Compound, Space group, Method, Remark, Result
Sr2AlSbTe5, Cmc21, r2SCAN+rVV10, -, distance to the convex hull 20 meV atom⁻¹; cohesive energy 3.63 eV atom⁻¹; density 5.37 g/cm3; energy of formation including the spin-orbit interaction -1.074 eV atom⁻¹
Fr3Ce(PO4)2, P-3m1, r2SCAN+U, -, distance to the convex hull 0.0 meV atom⁻¹; density 6.13 g/cm3
Mn2 Nb1 O12 V3, Pm, r2SCAN+U, -, distance to the convex hull 22 meV atom⁻¹; density 4.34 g/cm3
CaPH, P21/m, r²SCAN, -, distance to the convex hull 0.0 meV atom⁻¹; cohesive energy 3.47 eV atom⁻¹; density 2.25 g/cm3
Li3 O4 Ta1, C2/m, r²SCAN, -, distance to the convex hull 60 meV atom⁻¹; cohesive energy 5.66 eV atom⁻¹; density 5.92 g/cm3; energy of formation including the spin-orbit interaction -2.648 eV atom⁻¹
C7H7ClCuN, P2_1/c, r2SCAN+rVV10, -, distance to the convex hull 216 meV atom⁻¹; cohesive energy 4.83 eV atom⁻¹; density 1.87 g/cm3
C14H12Br4Hg2N4, P-1, r2SCAN+rVV10, -, distance to the convex hull 268 meV atom⁻¹; cohesive energy 4.58 eV atom⁻¹; density 3.39 g/cm3; energy of formation including the spin-orbit interaction -0.060 eV atom⁻¹
Cu2 O4 Tl3, C2/c, r²SCAN, -, distance to the convex hull 36 meV atom⁻¹; cohesive energy 3.52 eV atom⁻¹; density 8.55 g/cm3; energy of formation including the spin-orbit interaction -0.657 eV atom⁻¹
Au2 O4 Zn1, I4_1/a, r²SCAN, -, distance to the convex hull 49 meV atom⁻¹; cohesive energy 3.37 eV atom⁻¹; density 10.38 g/cm3; energy of formation including the spin-orbit interaction -0.586 eV atom⁻¹
F6 Fe1 Fr2, I4/mmm, r2SCAN+U, -, distance to the convex hull 0.0 meV atom⁻¹; density 5.31 g/cm3; energy of formation including the spin-orbit interaction -2.636 eV atom⁻¹
Br4 Na1 Sb1, C2, r2SCAN+rVV10, -, distance to the convex hull 28 meV atom⁻¹; cohesive energy 2.66 eV atom⁻¹; density 4.06 g/cm3; energy of formation including the spin-orbit interaction -1.007 eV atom⁻¹
BaSr3Pd, Pc, r2SCAN+rVV10, -, distance to the convex hull 12 meV atom⁻¹; density 3.55 g/cm3
RbClO2, Cmcm, r²SCAN, -, distance to the convex hull 357 meV atom⁻¹; cohesive energy 2.70 eV atom⁻¹; density 3.17 g/cm3
C5H5N5O2, P-1, r2SCAN+rVV10, -, distance to the convex hull 483 meV atom⁻¹; cohesive energy 4.66 eV atom⁻¹; density 1.68 g/cm3
Bi1 Mo2 O8 Rb1, P2_1/c, r²SCAN, -, distance to the convex hull 0.0 meV atom⁻¹; cohesive energy 5.14 eV atom⁻¹; density 5.48 g/cm3; energy of formation including the spin-orbit interaction -2.010 eV atom⁻¹
Cr1 Ho2 O6, C2/c, r²SCAN, 4f levels left out, distance to the convex hull 35 meV atom⁻¹; density 7.35 g/cm3